Computed values

Compound, Symmetry, Theory, Result
NiRuSi₄, R-3m, PET-OMat-S (machine-learned potential), conventional cell volume (hexagonal axes) 258.1 Å³; number of atoms in the cell 18
NbO₆Pb₂Ti, I4mm, SevenNet-0 (machine-learned potential), unit-cell volume (20 atoms) 266.3 Å³
O₅RbSnTa, P2₁/m, DFT-r2SCAN, conventional cell volume 264.3 Å³; number of atoms in the cell 16; volume per atom 16.52 Å³
BaMgO₆Se₂, R-3, SevenNet-0+D3(BJ) (machine-learned potential), "unit-cell volume (hexagonal axes, Z = 3) 455.8 Å³; volume per atom 15.19 Å³"